First-principles data

crystal  space group  functional  result
rhombohedral LaGaO3  R-3c  SevenNet-l3i5+D3(BJ) (machine-learned potential)  conventional cell volume (hexagonal axes, Z = 6) 357.5 Å³; volume per atom 11.92 Å³
Cl3 La3 O7 Si2  P2₁  r2SCAN meta-GGA  volume of the conventional unit cell (Z = 2) 491.4 Å³; volume per atom 16.38 Å³